Ga5As3Se3 (Pmm2) by r2SCAN+rVV10 -> bulk modulus K 54 GPa